First-principles data

At the DFT (PBEsol) level, HfReP in P-62m shows a magnetic moment per formula unit of 0.00 μB. According to r2SCAN meta-GGA, B2 RuSc in #221 has a magnetic moment per formula unit of 0.00 μB. At the r2SCAN+SOC level, orthorhombic EuGe4Ir4Sr in #65 (remark: another spin order may be lower) shows a magnetic moment per formula unit of 6.87 μB. At the r2SCAN+U level, Mn3OF5 in Cm shows a magnetic moment per formula unit of 9.0 μB.